DFT results

Compound & Space group & Functional & Remark & ΔH$_{f}$ [eV/atom] & experiment \\
\hline
hexagonal lithium molybdenum silver boride (Li$_{2}$MoAgB$_{4}$) & P-6m2 & r²SCAN & - & -0.31 & - \\
hexagonal LaMgRh$_{3}$Ga intermetallic & P-6m2 & r²SCAN & - & -0.65 & - \\
tetragonal MgTeO$_{4}$ & I4$_{1}$md & r²SCAN & - & -1.73 & - \\
tetragonal strontium silver arsenide (SrAg$_{2}$As$_{2}$) & I4/mmm & r2SCAN+rVV10 & - & -0.53 & - \\
orthorhombic thorium iron boride (ThFe$_{2}$B$_{2}$) & Fddd & r²SCAN & - & -0.26 & - \\
rhombohedral Nb$_{3}$C$_{2}$S & R3m & r²SCAN & - & -0.82 & - \\
hexagonal NiCu$_{3}$ intermetallic & P-6m2 & revPBE & doubtful: it includes the strain energy of another functional's geometry & 0.06 & - \\
B20 PtAl & P213 & PET-OMAD-S (machine-learned potential) & - & -1.04 & formation enthalpy = -47.95 kcal/mol (298 K) \\